r2SCAN+rVV10 gives Ba3TbInS6 (space group R-3c) an ab-plane hole mass of 1.8 mₑ and a hole effective mass along the c axis of 1.8 mₑ. DFT (r2SCAN) gives monoclinic Zr2OS3 (space group C2/m) a hole mass 9° off the bc-plane normal of 0.43 mₑ, a mh* along b of 0.58 mₑ and a hole mass 9° off the c-axis of 3.9 mₑ. r2SCAN+rVV10 predicts that monoclinic C10H10CuN4O6 (space group P2_1/c) has an effective hole mass parallel to a of 11 mₑ. r2SCAN+rVV10 gives orthorhombic radium erbium silver telluride (RaErAgTe3) (space group Cmcm) an effective hole mass parallel to a of 0.24 mₑ, a hole effective mass along the c axis of 0.65 mₑ and a mh* along b of 0.87 mₑ. DFT (r2SCAN) gives TlSrIO6 (space group P312) an ab-plane hole mass of 8.0 mₑ and a hole effective mass along the c axis of 21 mₑ. r2SCAN+rVV10 gives trigonal cesium indium gallium chloride (CsInGa2Cl8) (space group P-3) an ab-plane hole mass of 15 mₑ and a hole effective mass along the c axis of 1.9 mₑ. DFT (r2SCAN) predicts that BeAl2Se4 (space group I-4) has an ab-plane hole mass of 0.76 mₑ and a hole effective mass along the c axis of 1.3 mₑ. r2SCAN+rVV10 gives monoclinic cesium neptunium tin selenide (Cs2Np2SnSe6) (space group C2/m) an effective hole mass parallel to a of 3.1 mₑ, a mh* along b of 3.5 mₑ and a hole effective mass perpendicular to the ab plane of 36 mₑ. r2SCAN+rVV10 gives tetragonal RuLiCl2F4 (space group P-42_1m) an ab-plane hole mass of 11 mₑ. DFT (r2SCAN) gives SmZrF7 (space group P21/c) a mh* along b of 10 mₑ. r2SCAN+rVV10 gives C12H22Br2MgN10O6 (space group P-1) a hole mass 15° off the bc-plane normal of 4.1 mₑ and a hole mass mh at 16 degrees from [011] of 22 mₑ. DFT (r2SCAN) gives monoclinic potassium lithium iridium oxide (K3LiIrO4) (space group C2/c) a hole mass mh at 5 degrees from [101] of 16 mₑ and a mh* along b of 27 mₑ. DFT (r2SCAN) gives Na3NiCr2S6 (space group C2/m) an effective hole mass parallel to a of 1.6 mₑ, a mh* along b of 1.9 mₑ and a hole effective mass perpendicular to the ab plane of 5.8 mₑ. DFT (r2SCAN) gives monoclinic sodium terbium dysprosium oxide (Na3TbDy2O6) (space group C2/m) a mh* along b of 2.6 mₑ, an effective hole mass parallel to a of 2.6 mₑ and a hole effective mass perpendicular to the ab plane of 4.3 mₑ. r2SCAN+rVV10 gives orthorhombic sodium gallium bromide (NaGaBr4) (space group Pnma) a mh* along b of 1.3 mₑ, a hole effective mass along the c axis of 5.3 mₑ and an effective hole mass parallel to a of 17 mₑ. r2SCAN+rVV10 gives NpIBrF (space group R3m) an ab-plane hole mass of 34 mₑ and a hole effective mass along the c axis of 39 mₑ. r2SCAN+rVV10 predicts that monoclinic C5H3Cl2HgI2N (space group C2/c) has a mh* along b of 0.41 mₑ. r2SCAN+rVV10 gives monoclinic rubidium holmium yttrium selenide (Rb2HoYSe4) (space group P2/m) a mh* along b of 0.51 mₑ, an effective hole mass parallel to a of 0.51 mₑ and a hole effective mass perpendicular to the ab plane of 3.5 mₑ. r2SCAN+U predicts that triclinic strontium chromium oxide (Sr2Cr2O7) (space group P-1) has an effective mass of holes at 9° to the a-axis of 7.5 mₑ, a hole mass 10° off the (010) normal of 18 mₑ and a hole mass 5° off the ab-plane normal of 35 mₑ. r2SCAN+rVV10 gives trigonal Nb3TeI7 (space group P3m1) an ab-plane hole mass of 5.3 mₑ and a hole effective mass along the c axis of 3.5 mₑ. DFT (r2SCAN) predicts that rhombohedral Rb3ScO6H6 (space group R-3c) has an ab-plane hole mass of 9.4 mₑ and a hole effective mass along the c axis of 15 mₑ. r2SCAN+rVV10 gives C10H15AuClOP (space group P-1) a hole effective mass along the c axis of 1.2 mₑ and a hole mass 3° off the bc-plane normal of 29 mₑ. r2SCAN+rVV10 gives monoclinic C10H16N2S2 (space group C2/c) a hole mass 10° off the bc-plane normal of 4.0 mₑ, a mh* along b of 17 mₑ and a hole mass 10° off the c-axis of 31 mₑ. DFT (r2SCAN) gives tetragonal sodium lithium copper chloride (NaLiCu2Cl4) (space group I-42m) an ab-plane hole mass of 3.5 mₑ and a hole effective mass along the c axis of 24 mₑ.